Calculated properties

r²SCAN+U run on Fe2SiO4 (Pnma) finished: thermal-conductivity-weighted median phonon mean free path Λ_50 at room temperature (Boltzmann transport, r2SCAN with Hubbard U) = 16.9 nm, Γ_4ph/Γ_total of heat-carrying phonons at room temperature (r2SCAN+U, BTE) = 9.0 %